First-principles data

HISS gives lead indium niobate [Fm3̄m, no. 225] a volume of the conventional unit cell (40 atoms) of 540.7 Å³.
DFT (PBEsol) gives Ti₂CoCu₂ [I4/mmm, no. 139] a volume of the conventional unit cell (10 atoms) of 128.1 Å³ and a volume per atom of 12.81 Å³.